{"compound": "GaNb₂C", "space_group": "R3̄m, No. 166", "method": "GGA-PBEsol", "unit cell volume (hexagonal axes) [Å³]": 171.7, "number of atoms in the cell": 12}
{"compound": "LiAgGa2Se4", "space_group": "I-4", "method": "r²SCAN", "unit cell volume (Z = 2) [Å³]": 385.9, "volume per atom [Å³]": 24.12}
{"compound": "SbTe", "space_group": "P3̄m1, No. 164", "method": "optB86b-vdW", "cell volume (Z = 6) [Å³]": 387.1, "volume per atom [Å³]": 32.26}
{"compound": "ZnAg₂Sr", "space_group": "R3m, No. 160", "method": "AM05", "unit-cell volume (hexagonal axes) [Å³]": 285.3, "number of formula units Z": 3}